TiGe [Pnma] by DFT (r2SCAN) => cell volume (8 atoms) 127.5 Å³, volume per atom 15.94 Å³
W₃MoSe₃S₃Te₂ [Pm] by PET-OMat-S+D3(BJ) (machine-learned potential) => cell volume 243.2 Å³, number of formula units Z 1, volume per atom 20.27 Å³